r²SCAN run on DyAgSe2 (space group P212121) finished: volume = 25 Å³ per atom
HSE06+D3 run on InGaSeS₂ (space group R-3m, no. 166) finished: formation energy = -0.7 eV per atom
HSE06 run on CaV₅O₇ (space group P2₁/m, no. 11) finished: sizes of the largest moments within atomic spheres (V) = 2.13 μB
r2SCAN+rVV10 run on bilayer TaIrTe₄ finished: normal stiffness = 54.6 GPa/nm, shear stiffness = 19.8 GPa/nm, gap between the layers' outermost nuclei = 2.78 Å
r²SCAN run on LaRhSi (space group P2₁3, no. 198) (remark: without LO-TO splitting) finished: highest zone-center phonon frequency = 384 cm⁻¹
r²SCAN run on ordered CaNi₂Ge₀.₅Si₀.₅ (space group P-3m1, no. 164) finished: unscreened plasma energy of free electrons = 5.46 eV, least unscreened plasma energy over polarisations = 2.59 eV, lowest plasmon = 13.35 eV, plasmonic quality −ε1/ε2 at 633 nm = 0.24, sunlight absorbed by an opaque piece = 41 %, daylight through a 10 nm film = 40 %
r²SCAN run on CaMn₄Al₈ (space group I4/mmm, no. 139) finished: volume = 16 Å³ per atom
r²SCAN run on YRh₂IrC (space group P4/mmm, no. 123) finished: electrons per atom (filled shells, Y 4d) = 2.0, band centre from the Fermi level (filled shells, Y 4d) = -3.47 eV, electrons per atom (filled shells, Rh 4d) = 8.2, band centre from the Fermi level (filled shells, Rh 4d) = -2.97 eV, electrons per atom (filled shells, Ir 5d) = 7.7, band centre from the Fermi level (filled shells, Ir 5d) = -3.51 eV
r2SCAN+U run on Tl₂GaPuBr₆ (space group P2₁/c, no. 14) finished: sizes of spin moments (with spin-orbit coupling, Pu) = 4.64 μB, net spin moment (with spin-orbit coupling) = 4.85 μB per formula unit
r²SCAN run on Y₃O₄Br (space group Cmcm, no. 63), at 300 K finished: frequency below which heat is carried in 100 nm grains (50%) = 117 cm-1, frequency below which heat is carried in 100 nm grains (90%) = 302 cm-1
r²SCAN run on AgIrF6 (space group R-3) finished: field gradient Vzz (Ag) = 2.59 ×10²¹ V/m², field gradient's asymmetry (Ag) = 0.65, field gradient Vzz (F) = 17.9 ×10²¹ V/m², field gradient's asymmetry (F) = 0.43
r²SCAN run on Sc₂ZrFe (space group Imm2, no. 44) finished: nearest neighbours (Zr–Fe) = 2.53 Å, nearest neighbours (Sc–Fe) = 2.64 Å
r²SCAN run on Y3ONS2 (space group C2/m) finished: highest polar longitudinal frequency = 691 cm-1
r2SCAN shifted to the HSE06 gap run on Ba₅Ge₂N₆ (space group C2/c, no. 15) finished: refractive index at long wavelengths = 2.38, electronic permittivity = 5.68, refractive index at 589 nm = 2.56, birefringence at long wavelengths = 0.034, birefringence at 589 nm = 0.063, onset of direct absorption at 1 per μm = 2.59 eV
r²SCAN run on Sc₄CoNi₂(001) surface (space group I4/mmm, no. 139) finished: work function = 3.4 eV
r²SCAN run on ZrGa₃ (space group I4/mmm, no. 139) finished: calculated band gap = 0.0 eV
r²SCAN run on CuGa2AsSe2 (space group I-4m2), (001) surface (remark: may be polar) finished: surface energy = 1.1 J/m²
r²SCAN run on MgRhAsO₆ (space group P-31c, no. 163) finished: Neel temperature = 382 K, mean field temperature = 626 K, Curie Weiss temperature = 593 K, magnon bandwidth = 241 meV, fastest magnon speed = 14 km/s, slowest magnon speed = 2.9 km/s
r²SCAN run on ordered In₀.₄Al₀.₆N (space group R-3m, no. 166) finished: lattice constant a = 3.031 Å, lattice constant c = 37.67 Å, density = 6.327 g/cm³, mean distance to the nearest neighbour = 2.114 Å, shortest distance from N to its first shell of neighbours = 2.069 Å, longest distance from N to its first shell of neighbours = 2.277 Å
r²SCAN run on Ag₆TeS₂ (space group C2/c, no. 15) finished: hydrostatic bulk modulus = 37.5 GPa
r²SCAN run on Ca₃Ni₇In₂ (space group R-3m, no. 166) finished: colour CIELAB (L*) = 79, colour CIELAB (a*) = 0.00, colour CIELAB (b*) = 10, colour CIELAB (C*) = 10
WC run on SrSiAs₂, (110) slab, about 10 Å thick (on the ordered crystal's own axes), with P for the outermost As finished: ionization potential = 4.0 eV
r2SCAN shifted to the HSE06 gap run on Na₇PaS₆ (space group R3, no. 146) finished: refractive index at 589 nm (across c) = 2.07, refractive index at 589 nm (along c) = 2.05
r²SCAN run on CaY₂S₄ (space group Pnma, no. 62) finished: volume = 24 Å³ per atom